Computed values

Crystal  Symmetry  System  observed  Functional  Linear specific heat coefficient γ [mJ/(mol K²)]
Ti<sub>2</sub>Te  P6<sub>3</sub>/mmc, No. 194  lattice fixed to that of Pt<sub>2</sub>Te  -  PBEsol+DMFT  18.540
LaCoPdP<sub>2</sub>(110) slab  P4/nmm, No. 129  4.1-Å-thick slab  -  PBEsol+DMFT  6.560
LaNi<sub>3</sub>Cu<sub>2</sub>  P6/mmm, No. 191  -  Sommerfeld coefficient = 16.14 mJ/(mol K²) (Haucke compound, polycrystal, low-temperature calorimetry)  PBEsol+DMFT  12.096
C54 titanium disilicide (TiSi2)  Fddd, No. 70  -  Sommerfeld coefficient = 3.36 mJ/(mol K²) (face-centred orthorhombic, single crystal, low-temperature heat capacity)  PBEsol+DMFT  2.901
YNbSn(100) slab  P4/nmm, No. 129  6.2-Å-thick slab  -  PBEsol+DMFT  11.991
CoGaGe  P4/nmm, No. 129  +1.2% (001) biaxial strain  -  PBEsol+DMFT  6.753
Sc<sub>3</sub>CoRh<sub>2</sub>Pt<sub>6</sub>  C2/m, No. 12  -  -  PBEsol+DMFT  80.03
NiAgCu<sub>2</sub>(100) slab  I4/mmm, No. 139  9.3-Å-thick slab  -  PBEsol+DMFT  12.152
HfTiGe(10-10) slab  P-62m, No. 189  6.1-Å-thick slab  -  PBEsol+DMFT  16.029
Ag<sub>2</sub>CuInS<sub>4</sub>  I-42m, No. 121  +1.6% (001) biaxial strain  -  PBEsol+DMFT  17.512
FeIr<sub>3</sub>  Pm-3m, No. 221  +1.5% (111) biaxial strain  -  PBEsol+DMFT  16.080
TaIrRhZn  I-4m2, No. 119  uniaxially strained by +1.5% along [001]  -  PBEsol+DMFT  2.948
manganese disulphide (MnS<sub>2</sub>)  Pa-3, No. 205  -  -  PBEsol+DMFT  49.74
Ni<sub>2</sub>SnSb  P-6m2, No. 187  biaxially strained by +2.25% in the (11-20) plane, cell otherwise fixed  -  PBEsol+DMFT  6.932
Ni8Si7Ge  R3  -  -  PBEsol+DMFT  10.69
TaNbW<sub>6</sub>  Cmmm, No. 65  -  -  PBEsol+DMFT  7.320